Computed values

With DFT (r2SCAN), we obtain for trigonal Pt₆Cu₂Be (P-31m, No. 162) a total spin moment of 0.00 μB/formula unit.
With r2SCAN+rVV10, we obtain for triclinic (NH₄)₂Zn₂P₆O₁₈·8H₂O (P-1, No. 2) a net magnetic moment of 0.00 μB per formula unit.
With DFT (r2SCAN), we obtain for tetragonal Sc₂Ni₆C (P4/mmm, No. 123) a net moment of 0.00 μB/formula unit.
With v2-sregTM, we obtain for Gd3RbNa2S6 (C2/m) (remark: another spin order may be lower) a total spin moment of 21.0 μB/formula unit.
Calculations on rhombohedral CrMo₂C₂ (R-3m, No. 166) with r2SCAN+rVV10 (remark: another spin order may be lower) yield a magnetic moment of 2.02 μB per formula unit.
With DFT (r2SCAN), we obtain for monoclinic Ni₅Fe₆TiO₁₆ (P2/m, No. 10) a net magnetic moment of 0.00 μB/formula unit.
With hybrid DFT (HSE06), we obtain for tetragonal ScZrCoZn (P4mm, No. 99) (remark: other calculations of this phase find no net moment) a magnetic moment per formula unit of 0.95 μB.
With DFT (r2SCAN), we obtain for ScNbO4 (Pnc2) a total magnetic moment per formula unit of 0.00 μ_B.
With r2SCAN+rVV10, we obtain for Hg2TeO4 (C2/c) a net moment of 0.00 μB/formula unit.
Calculations on monoclinic Hf₂FeCo₆ (C2/m, No. 12) with PBEsol+SOC (remark: another spin order may be lower) yield a total magnetic moment per formula unit of 7.73 μB.
With DFT (PBE), we obtain for Rb3FeO4 (P-42c) a total magnetic moment of 0.00 μB per formula unit.
With DFT (r2SCAN), we obtain for LaMnN2 (Pmmn) a total magnetization of 0.00 μB per formula unit.
With DFT (r2SCAN), we obtain for Nd2MnO4 (I4/mmm) (remark: another spin order may be lower) a total magnetic moment of 11.00 μB per formula unit.
Calculations on CrFeB2 (Amm2) with DFT (r2SCAN) yield a magnetic moment of 2.81 μB/formula unit.
Calculations on tetragonal BaSc₃Os₂Ge (P4/nmm, No. 129) with DFT (r2SCAN) yield a total spin moment per formula unit of 0.00 μB.
With hybrid DFT (HSE06), we obtain for KLa2Ga3Ge5As4O2 (P21/m) a total magnetic moment per formula unit of 0.00 μ_B.
With DFT (PBEsol), we obtain for rock-salt LaSb (Fm-3m) a total magnetization of 0.00 μB per formula unit.
With r2SCAN-L, we obtain for orthorhombic V₂MoCoIr₂Si₃ (Amm2, No. 38) (remark: another spin order may be lower) a total magnetic moment per formula unit of 3.98 μ_B.
Calculations on hexagonal SrGaAsO (P6₃mc, No. 186) with DFT (r2SCAN) yield a total magnetic moment of 0.00 μB per formula unit.
Calculations on orthorhombic Fe₆GaAl₅ (Cmmm, No. 65) with DFT (r2SCAN) yield a total spin moment of 0.00 μB/formula unit.
With r2SCAN+rVV10, we obtain for rhombohedral TiCoZnSb₂ (R3m, No. 160) a net moment per formula unit of 0.00 μB.
Calculations on tetragonal lead fluoroberyllate (PbBeF₄) (P4/n, No. 85) with r2SCAN+rVV10 yield a total spin moment per formula unit of 0.00 μB.
Calculations on WVS2Se2 (P3m1) with PBE+D3(BJ) (remark: another spin order may be lower) yield a net moment per formula unit of 0.78 μB.
Calculations on monoclinic Ni₆AlCu (C2/m, No. 12) with r2SCAN+rVV10 (remark: another spin order may be lower) yield a magnetic moment of 2.99 μB/formula unit.